Computed values

Crystal	Space group	System	Theory	Remark	Result
TlBH4	F-43m	-	r²SCAN0	-	calculated band gap 5.78 eV
Al8ZrC7	R-3m, no. 166	600 K	r²SCAN	-	median speed (heat carriers along the best direction) 3.1 km/s; median lifetime (heat carriers along the best direction) 2.4 ps
ZnMg2Ba	R3m, no. 160	-	r²SCAN	-	interband ε2 (0.5 eV) 69; interband ε2 (0.75 eV) 54; interband ε2 (1 eV) 29; interband ε2 (1.25 eV) 20; interband ε2 (1.5 eV) 13; interband ε2 (2 eV) 11
ordered Sc3Si0.5Ge0.5S2	Pmmm, no. 47	(1+1) SL	LDA	doubtful: it includes the strain energy of another functional's geometry	formation energy -1.70 eV/atom